Simulation summary

- L12 TiAl₃ (Pm-3m), -0.75% biaxial strain in the (001) plane: MN15-L calculated energy band gap 0.0 eV [lab value: unstrained TiAl3 (phase not stated): band gap 0 eV (metallic, no gap)]
- hexagonal HgO, +2% uniaxial strain along [11-20]: rev-vdW-DF2 (remark: doubtful: two programs disagree under rev-vdW-DF2) calculated energy band gap 1.1 eV [lab value: unstrained HgO (Pnma): band gap 2.19 eV (photoconductivity)]
- Ti₄RuAlC₂ (P-6m2), on the lattice of Zr4RuAlC2: r²SCAN calculated energy band gap 0.0 eV
- HgZn₂S₃(100) slab (Imm2), 3.9 Å film: EV93 calculated energy band gap 2.3 eV